First-principles data

## Co4Al3GaGe4 [I4mm]
PBEsol+SOC results
density of states within about 0.4 eV of the Fermi level: 0.475 states/eV per atom
largest spin moment on one atom: 0.485 μB
largest orbital moment on one atom, in size: 0.025 μB

## Rh7Ni5 [Pmm2]
HSE06 results
density of states within about 0.4 eV of the Fermi level: 0.537 states/eV per atom
spin polarisation near the Fermi level: -9.60 %
largest spin moment on one atom: 1.279 μB

## LaCoC [P42/mmc]
r2SCAN results
density of states within about 0.4 eV of the Fermi level: 0.660 states/eV per atom

## Mg4MnNi7 [C2221], middle dopant pair
LDA results
density of states within about 0.4 eV of the Fermi level: 0.879 states/eV per atom
largest spin moment on one atom: 2.724 μB